Task: estimate the PBEsol result for La2ZnTiO6 in Fm-3m.
Answer: unit cell volume (Z = 4) 477.5 Å³ and volume per atom 11.94 Å³

Q: What does r2SCAN+U give for BaMo<sub>2</sub>O<sub>4</sub> in P2<sub>1</sub>2<sub>1</sub>2?
A: The volume of the conventional unit cell is 436.0 Å³, the number of atoms in the cell is 28 and the volume per atom is 15.57 Å³.

Q: What does PBE0 give for Cd3As2 in I41/acd?
A: The cell volume is 4173 Å³ and the number of atoms in the cell is 160.

Q: What does r2SCAN give for Mg<sub>4</sub>SnSiO<sub>8</sub> in F-43m?
A: The unit cell volume is 581.2 Å³ and the number of formula units Z is 4.

Q: What does r2SCAN+rVV10 give for MgAl<sub>3</sub>SiP<sub>5</sub> in C222<sub>1</sub>?
A: The unit cell volume is 821.6 Å³, the number of atoms in the cell is 40 and the volume per atom is 20.54 Å³.

Task: estimate the LDA result for InSc2N3 in Immm.
Answer: cell volume V 137.1 Å³ and number of formula units Z 2

Q: What does TPSS give for BaPdRhGe2 in I-4m2?
A: The unit cell volume (10 atoms) is 212.2 Å³.

Q: What does PET-OMat-S (machine-learned potential) give for CdHgMg4S6 in P3m1?
A: The unit cell volume is 290.9 Å³ and the number of formula units Z is 1.

Task: estimate the r2SCANh result for ZnTiMoO<sub>6</sub> in P-42<sub>1</sub>m.
Answer: unit cell volume (18 atoms) 192.8 Å³ and volume per atom 10.71 Å³

Task: estimate the MACE-MPA-0+D3(BJ) (machine-learned potential) result for Si5GeN8 in Pm.
Answer: unit cell volume 150.2 Å³ and number of atoms in the cell 14

Q: What does r2SCAN give for Cs3TaO8 in I-42m?
A: The volume of the unit cell is 458.4 Å³ and the number of formula units Z is 2.

Task: estimate the r2SCAN+rVV10 result for Ga<sub>2</sub>BiP in I-42d.
Answer: volume of the unit cell 400.0 Å³ and number of atoms in the cell 16

Q: What does PET-OMAD-S (machine-learned potential) give for Fe<sub>2</sub>ZrSi<sub>2</sub> in I4/mmm?
A: The unit-cell volume (10 atoms) is 134.3 Å³ and the volume per atom is 13.43 Å³.

Q: What does PBEsol give for BaCa2Zn in P4/mmm?
A: The cell volume V (Z = 1) is 140.9 Å³.

Task: estimate the PET-OMAD-S (machine-learned potential) result for CaPd<sub>2</sub>Si<sub>2</sub> in I4/mmm.
Answer: volume of the conventional unit cell (10 atoms) 170.1 Å³

Task: estimate the optB88-vdW result for NaAlSe<sub>2</sub> in I4/mcm.
Answer: conventional cell volume 374.8 Å³ and number of formula units Z 4